First-principles data

1. Nb3N5 in #63: r2SCAN+SOC conventional cell volume (Z = 4) 411.0 Å³
2. ZrCo2Be2 in #12: r2SCAN meta-GGA cell volume V 119.6 Å³, number of formula units Z 2
3. MgI2·2H2O in #12: r2SCAN+rVV10 volume of the conventional unit cell (18 atoms) 310.3 Å³
4. RuNi3 in #59: DFT (PBEsol) unit cell volume (Z = 2) 88.90 Å³
5. Sc3AsS2 in #71: SevenNet-0 (machine-learned potential) cell volume V (12 atoms) 226.2 Å³
6. SnPdTe3S in #8: rVV10 unit cell volume (Z = 2) 321.6 Å³, volume per atom 26.80 Å³
7. MoReS6 in #83: DFT (PBEsol) volume of the conventional unit cell 161.8 Å³, number of atoms in the cell 8
8. YHf4Ir5 in #123: r2SCAN meta-GGA cell volume (10 atoms) 180.9 Å³
9. TeMo3O12 in #6: r2SCAN+rVV10 unit cell volume 192.8 Å³, number of atoms in the cell 16
10. BiZn6IO12 in #148: r2SCAN+rVV10 volume of the unit cell (hexagonal axes, 60 atoms) 698.4 Å³, volume per atom 11.64 Å³
11. ordered Hf0.75Ti0.25N in #221: PET-OMat-S (machine-learned potential) unit cell volume (8 atoms) 89.84 Å³
12. Na4MgGe in #129: r2SCAN meta-GGA volume of the conventional unit cell 376.9 Å³, number of formula units Z 2